Computed values

[r2SCAN+rVV10] tetragonal Y5CTe4 [I4]: plasma energy = 3.30 eV, root-mean-square Fermi velocity = 4.19 ×10⁵ m/s, bulk resistivity × electron mean free path = 20.3 ×10⁻¹⁶ Ω m², minimum plasma energy ħω_p = 2.98 eV, ħω_p (max) = 3.87 eV, ρλ along the most favorable axis = 17.2 ×10⁻¹⁶ Ω m²